When a defect pair of a Be-for-In substitution and a P-on-In antisite defect in cubic InP (F-43m) is calculated with r²SCAN, the minimum computed energy of the pair at 5.91 Å relative to the pair at its shortest separation (total charge +1) is 0.02 eV.
When B on Ga's site next to Sn on Ga's site in wurtzite GaN (P63mc) is calculated with r²SCAN, the minimum computed energy of the pair at 4.5 Å relative to the pair at its shortest separation (total charge +1) is 0.09 eV.
We ran r²SCAN on a defect pair of an Al substitutional and a P substitutional in diamond cubic Si and found that its minimum computed energy of the pair at 3.85 Å relative to the pair at its shortest separation (total charge 0) is 0.54 eV, its minimum computed energy of the pair at 4.52 Å relative to the pair at its shortest separation (total charge 0) is 0.62 eV and its minimum computed energy of the pair at 5.45 Å relative to the pair at its shortest separation (total charge 0) is 0.65 eV.
When a defect pair of an Ag-for-Zn substitution and a Sn-for-Zn substitution in wurtzite OZn (P63mc) is calculated with r²SCAN, the minimum computed energy of the pair at 4.56 Å relative to the pair at its shortest separation (total charge +1) is 0.33 eV.
When a defect pair of a F-for-O substitution and a F-for-O substitution in alpha-Al2O3 is calculated with r²SCAN, the minimum computed energy of the pair at 3.79 Å relative to the pair at its shortest separation (total charge +2) is 0.14 eV, the minimum computed energy of the pair at 3.96 Å relative to the pair at its shortest separation (total charge +2) is -0.11 eV and the minimum computed energy of the pair at 4.34 Å relative to the pair at its shortest separation (total charge +2) is -0.05 eV.
When a defect pair of an Al-for-Sn substitution and a Zn-for-Sn substitution in tetragonal rutile O2Sn is calculated with r²SCAN, the minimum computed energy of the pair at 4.76 Å relative to the pair at its shortest separation (total charge -3) is -0.25 eV.
When a defect pair of an As-on-B antisite defect and a C-for-As substitution in zinc-blende AsB is calculated with r²SCAN (remark: As_B–C_As(+1) can rearrange into a lower defect; As_B–C_As can rearrange into a lower defect), the minimum computed energy of the pair at 3.97 Å relative to the pair at its shortest separation (total charge +1) is 1.10 eV.
When a defect pair of a Be-for-Al substitution and a vacant As site in zinc-blende AlAs (F-43m) is calculated with r²SCAN, the minimum computed energy of the pair at 4.71 Å relative to the pair at its shortest separation (total charge +2) is 0.65 eV.
When C on N's site next to P on Si's site in β-Si3N4 (P63/m) is calculated with r²SCAN, the minimum computed energy of the pair at 3.11 Å relative to the pair at its shortest separation (total charge 0) is 1.06 eV, the minimum computed energy of the pair at 3.3 Å relative to the pair at its shortest separation (total charge 0) is 1.01 eV, the minimum computed energy of the pair at 3.38 Å relative to the pair at its shortest separation (total charge 0) is 0.99 eV and the minimum computed energy of the pair at 3.58 Å relative to the pair at its shortest separation (total charge 0) is 1.02 eV.
We ran r²SCAN on a defect pair of a B-for-Be substitution and a B-for-Be substitution in wurtzite BeO and found that its minimum computed energy of the pair at 3.8 Å relative to the pair at its shortest separation (total charge +2) is -0.28 eV.
When a defect pair of a C-for-O substitution and a Ta-for-Hf substitution in monoclinic HfO2 (P21/c) is calculated with r²SCAN, the minimum computed energy of the pair at 3.84 Å relative to the pair at its shortest separation (total charge -1) is 0.90 eV, the minimum computed energy of the pair at 4.02 Å relative to the pair at its shortest separation (total charge -1) is 0.91 eV, the minimum computed energy of the pair at 4.24 Å relative to the pair at its shortest separation (total charge -1) is 0.92 eV, the minimum computed energy of the pair at 4.36 Å relative to the pair at its shortest separation (total charge -1) is 0.95 eV, the minimum computed energy of the pair at 4.45 Å relative to the pair at its shortest separation (total charge -1) is 0.90 eV and the minimum computed energy of the pair at 4.49 Å relative to the pair at its shortest separation (total charge -1) is 0.78 eV.
When a defect pair of a Ge-for-Ga substitution and a Hf-for-Ga substitution in β-Ga2O3 (C2/m) is calculated with r²SCAN, the minimum computed energy of the pair at 4.47 Å relative to the pair at its shortest separation (total charge +2) is -0.07 eV.